At the derived from HSE06, and from the study of doping limits (r2SCAN+rVV10, against HSE06's band edges) level, BaLiP (P6_3/mmc, hexagonal) shows an energy difference between the n-type and p-type doping limits of 2.15 eV.